Simulation summary

compound	symmetry	system	theory	result
ordered In0.5Ga0.5BN2	I-42m, tetragonal	-	PET-OMAD-S (machine-learned potential)	shear modulus (VRH average) 132.8 GPa; E_VRH 334.4 GPa; elastic constant C11 346.5 GPa; elastic constant C12 167.5 GPa; elastic constant C13 157.1 GPa; elastic constant C33 436.8 GPa
calcium scandate	Fd-3m, cubic	-	rigid-ion Morse (force field)	shear modulus (VRH average) 42.29 GPa; E_VRH 116.0 GPa; elastic constant C11 181.5 GPa; elastic constant C12 133.8 GPa; elastic constant C44 62.04 GPa; Poisson's ratio (Voigt–Reuss–Hill average) 0.371
Pb3SiO	Pm-3m, cubic	-	MACE-MPA-0 (machine-learned potential)	shear modulus (VRH average) 18.14 GPa; E_VRH 50.31 GPa; elastic constant C11 114.1 GPa; elastic constant C12 53.74 GPa; elastic constant C44 12.74 GPa; Poisson's ratio (Voigt–Reuss–Hill average) 0.387
Ta3VW4	P4/mmm, tetragonal	-	PET-OMAD-S (machine-learned potential)	shear modulus (VRH average) 61.85 GPa; E_VRH 170.6 GPa; elastic constant C11 329.3 GPa; elastic constant C12 188.4 GPa; elastic constant C13 186.8 GPa; elastic constant C33 327.8 GPa
Na2MnF6	P-31m, trigonal	-	PBEsol	shear modulus (VRH average) 23.78 GPa; E_VRH 60.59 GPa; maximum site-projected spin moment 2.489 Bohr magnetons; Poisson's ratio (Voigt–Reuss–Hill average) 0.274; longitudinal wave velocity of the polycrystalline aggregate 4.909 km/s; polycrystalline transverse sound velocity 2.740 km/s
AgAuCd2Ga2Te6	P1	-	MACE-MPA-0 (machine-learned potential)	shear modulus (VRH average) 12.54 GPa; E_VRH 33.81 GPa; highest Γ-point phonon frequency of the simulation cell 191.7 cm⁻¹; ΔE_mix vs. Cm AgCdGaTe3 and Cm AuCdGaTe3 0.750 meV atom⁻¹; Poisson's ratio (Voigt–Reuss–Hill average) 0.348; longitudinal wave velocity of the polycrystalline aggregate 3.006 km/s
Ta5VRhNi	P1, triclinic	P1 ordered phase, 58% dissimilar pairs	PET-OMat-S (machine-learned potential)	shear modulus (VRH average) 88.33 GPa; E_VRH 231.2 GPa; highest Γ-point phonon frequency of the simulation cell 292.6 cm⁻¹; energy difference ΔE with respect to the Pmm2 ordered configuration -4.209 meV atom⁻¹; Poisson's ratio (Voigt–Reuss–Hill average) 0.309; longitudinal wave velocity of the polycrystalline aggregate 4.732 km/s
Ta3Se12I	P4/mnc, tetragonal	-	PET-OMat-S (machine-learned potential)	shear modulus (VRH average) 6.17 GPa; E_VRH 16.09 GPa; elastic constant C11 15.57 GPa; elastic constant C12 8.32 GPa; elastic constant C13 3.86 GPa; elastic constant C33 81.81 GPa
Hf8Mo	I4/mmm	on the lattice of Ta8Mo	SevenNet-l3i5 (machine-learned potential)	shear modulus (VRH average) 24.45 GPa; E_VRH 70.39 GPa; elastic constant C11 209.7 GPa; elastic constant C12 187.4 GPa; elastic constant C13 187.1 GPa; elastic constant C33 209.2 GPa
Co2PtAl4	R-3m, rhombohedral	R-3m ordered phase, 50% dissimilar pairs	PET-OMat-S (machine-learned potential)	shear modulus (VRH average) 79.75 GPa; E_VRH 203.3 GPa; highest Γ-point phonon frequency of the simulation cell 358.2 cm⁻¹; energy difference ΔE with respect to the R-3m arrangement having 100% dissimilar-atom pairs -57.18 meV atom⁻¹; Poisson's ratio (Voigt–Reuss–Hill average) 0.275; longitudinal wave velocity of the polycrystalline aggregate 5.991 km/s
AuCu2Al	P21/m, monoclinic	-	EAM (force field)	shear modulus (VRH average) 28.72 GPa; E_VRH 79.56 GPa; total energy with respect to the P4/mmm structure 11.76 meV atom⁻¹; Poisson's ratio (Voigt–Reuss–Hill average) 0.385; longitudinal wave velocity of the polycrystalline aggregate 3.923 km/s; polycrystalline transverse sound velocity 1.697 km/s
CsLi2Sb	Pmmn, orthorhombic	-	PET-OMat-S (machine-learned potential)	shear modulus (VRH average) 8.56 GPa; E_VRH 21.55 GPa; Poisson's ratio (Voigt–Reuss–Hill average) 0.259; longitudinal wave velocity of the polycrystalline aggregate 2.760 km/s; polycrystalline transverse sound velocity 1.573 km/s; Debye temperature derived from elastic moduli 163.5 K
ordered MgHf1.5Zr0.5In	Fmmm, orthorhombic	-	PET-OMat-S (machine-learned potential)	shear modulus (VRH average) 44.36 GPa; E_VRH 113.8 GPa; highest Γ-point phonon frequency of the simulation cell 268.7 cm⁻¹; ΔE_mix vs. P4/mmm MgZr2In and P4/mmm MgHf2In -1.100 meV atom⁻¹; Poisson's ratio (Voigt–Reuss–Hill average) 0.283; longitudinal wave velocity of the polycrystalline aggregate 4.098 km/s
ordered NiAl1.5In0.5	Pn-3m, cubic	-	MACE-MPA-0 (machine-learned potential)	shear modulus (VRH average) 41.80 GPa; E_VRH 109.1 GPa; highest Γ-point phonon frequency of the simulation cell 277.5 cm⁻¹; ΔE_mix vs. Fm-3m NiIn2 and Fm-3m NiAl2 73.29 meV atom⁻¹; Poisson's ratio (Voigt–Reuss–Hill average) 0.305; longitudinal wave velocity of the polycrystalline aggregate 5.325 km/s
RbAgSe	P63/mmc, hexagonal	-	PET-OMat-S+D3(BJ) (machine-learned potential)	shear modulus (VRH average) 17.74 GPa; E_VRH 44.65 GPa; elastic constant C11 76.73 GPa; elastic constant C12 35.62 GPa; elastic constant C13 12.36 GPa; elastic constant C33 34.78 GPa
WAu6Sn	P4/mmm, tetragonal	-	PET-OMat-S (machine-learned potential)	shear modulus (VRH average) 11.82 GPa; E_VRH 34.37 GPa; elastic constant C11 146.7 GPa; elastic constant C12 105.0 GPa; elastic constant C13 123.0 GPa; elastic constant C33 129.7 GPa
MgSc2Se2Te2	C2	-	PBEsol	shear modulus (VRH average) 6.77 GPa; E_VRH 18.29 GPa; Poisson's ratio (Voigt–Reuss–Hill average) 0.351; longitudinal wave velocity of the polycrystalline aggregate 2.740 km/s; polycrystalline transverse sound velocity 1.313 km/s
LaCuIn3	I4mm, tetragonal	-	PET-MAD-S 1.6 (machine-learned potential)	shear modulus (VRH average) 35.10 GPa; E_VRH 90.87 GPa; elastic constant C11 121.5 GPa; elastic constant C12 33.83 GPa; elastic constant C13 61.57 GPa; elastic constant C33 107.7 GPa
In2AlP2As	Cm	on the lattice of In2GaP2As	PET-MAD-S 1.6 (machine-learned potential)	shear modulus (VRH average) 33.95 GPa; E_VRH 86.95 GPa; Poisson's ratio (Voigt–Reuss–Hill average) 0.280; longitudinal wave velocity of the polycrystalline aggregate 5.016 km/s; polycrystalline transverse sound velocity 2.771 km/s; Debye temperature derived from elastic moduli 315.9 K
silver gallium selenide	P42/m, tetragonal	-	r2SCAN	shear modulus (VRH average) 4.06 GPa; E_VRH 10.55 GPa; elastic constant C11 13.61 GPa; elastic constant C12 0.85 GPa; elastic constant C13 4.42 GPa
SrPd4Si2	P42/mnm, tetragonal	-	PET-OMAD-S (machine-learned potential)	shear modulus (VRH average) 49.58 GPa; E_VRH 132.6 GPa; elastic constant C11 178.4 GPa; elastic constant C12 102.8 GPa; elastic constant C13 119.9 GPa; elastic constant C33 179.6 GPa
ordered CsSbTe0.5Se1.5	P1, triclinic	-	PET-OMat-S+D3(BJ) (machine-learned potential)	shear modulus (VRH average) 4.50 GPa; E_VRH 11.82 GPa; Poisson's ratio (Voigt–Reuss–Hill average) 0.312; longitudinal wave velocity of the polycrystalline aggregate 1.929 km/s; polycrystalline transverse sound velocity 1.008 km/s; Debye temperature derived from elastic moduli 97.43 K
K2Li2HfTe4	C2/m, monoclinic	-	PBEsol	shear modulus (VRH average) 15.72 GPa; E_VRH 39.31 GPa; Poisson's ratio (Voigt–Reuss–Hill average) 0.250; longitudinal wave velocity of the polycrystalline aggregate 3.079 km/s; polycrystalline transverse sound velocity 1.778 km/s
ordered Ti2CTe0.5Se0.5	P-6m2, hexagonal	cell parameters taken from Zr4C2TeSe	r2SCAN	shear modulus (VRH average) 47.97 GPa; E_VRH 109.4 GPa; elastic constant C11 149.6 GPa; elastic constant C12 37.18 GPa; elastic constant C13 2.15 GPa; elastic constant C33 95.72 GPa